DFT results

formula, symmetry, functional, result
RbN3, "R-3m, #166", r2SCAN+rVV10, "unit-cell volume (hexagonal axes, Z = 3) 274.2 Å³; volume per atom 22.85 Å³"
Al3InN4, "Pm, #6", r2SCAN, unit cell volume 92.73 Å³; number of atoms in the cell 8; volume per atom 11.59 Å³
AlRhY, "P-62m, #189", r2SCAN, unit cell volume 171.6 Å³; number of atoms in the cell 9
Mg2PbZn2Te5, R3m, PBEsol, unit cell volume (hexagonal axes) 993.4 Å³; number of formula units Z 3
Al4InAsSb4, "R3m, #160", PET-OMAD-S (machine-learned potential), cell volume (hexagonal axes) 867.5 Å³; number of formula units Z 3; volume per atom 28.92 Å³
Pd2SeS, "P-4m2, #115", r2SCAN, unit cell volume 81.28 Å³; number of formula units Z 1
L12 Ni3Si, -, r2SCAN, cell volume V (Z = 1) 41.60 Å³
GaAgTeSe, "I2_12_12_1, #24", r2SCAN+rVV10, cell volume V 435.2 Å³; number of formula units Z 4; volume per atom 27.20 Å³
SnSi3, "P3, #143", PBE, unit cell volume 285.3 Å³; number of atoms in the cell 12
YCl3, "Pmmn, #59", optPBE-vdW, unit cell volume 224.6 Å³; number of formula units Z 2
WMn3O6, "R3, #146", PBEsol, unit cell volume (hexagonal axes) 328.6 Å³; number of formula units Z 3
WMoZr8Ge6, "I-42m, #121", PBEsol, cell volume 576.0 Å³; number of formula units Z 2
SiGe, Imm2, PET-OMat-S (machine-learned potential), cell volume 263.4 Å³; number of atoms in the cell 12
Ga5Ag7La, "Imm2, #44", r2SCAN, cell volume V 469.6 Å³; number of formula units Z 2
ZnAgLiSiSe4, "I-4, #82", HSE06, unit-cell volume 375.5 Å³; number of formula units Z 2
NbFeBa2O6, "P4/mmm, #123", MACE-MPA-0 (machine-learned potential), unit cell volume (Z = 1) 139.8 Å³
CdSr2P2, "Cmc2_1, #36", r2SCAN, cell volume V (Z = 4) 542.2 Å³
Fe2MnTi, "P4/mmm, #123", PBEsol, unit cell volume 46.09 Å³; number of formula units Z 1
TiHfN2, "P4/mmm, #123", rev-vdW-DF2, unit cell volume (4 atoms) 42.51 Å³; volume per atom 10.63 Å³
Al2ScYO6, "P-3m1, #164", MACE-MPA-0+D3(BJ) (machine-learned potential), conventional cell volume 111.0 Å³; number of formula units Z 1
CdCl2, "R-3m, #166", PBE+D3(BJ), unit cell volume (hexagonal axes) 225.1 Å³; number of formula units Z 3; volume per atom 25.01 Å³
Al6WMoTi4, "C2/m, #12", HSE06, volume of the conventional unit cell 373.7 Å³; number of formula units Z 2
Zn4BeSTe4, "I-4, #82", MACE-MPA-0 (machine-learned potential), volume of the unit cell (20 atoms) 525.1 Å³; volume per atom 26.25 Å³
LiCsSO4, "Pnma, #62", r2SCAN+rVV10, unit cell volume (28 atoms) 438.2 Å³
Ca5As8, "C2/m, #12", optPBE-vdW, conventional cell volume 678.5 Å³; number of formula units Z 2; volume per atom 26.10 Å³
HfZrSr2O6, "I4/m, #87", MACE-MPA-0+D3(BJ) (machine-learned potential), volume of the conventional unit cell 278.6 Å³; number of atoms in the cell 20; volume per atom 13.93 Å³
bcc Cu, -, PBEsol, unit-cell volume (2 atoms) 22.79 Å³
zinc-blende GaN, "F-43m, #216", PBE, unit cell volume 97.28 Å³; number of formula units Z 4
Cd2Zn2Fr4SbAs3, "Imm2, #44", PBEsol, unit cell volume 828.9 Å³; number of formula units Z 2
RuCoNi3Al5, Amm2, PBE, volume of the conventional unit cell (20 atoms) 247.0 Å³
Cs3Rb3Bi2, P3m1, r2SCAN, conventional cell volume 441.1 Å³; number of atoms in the cell 8
Ti2HfS6, "C2/m, #12", r2SCAN, unit cell volume (Z = 2) 376.8 Å³; volume per atom 20.93 Å³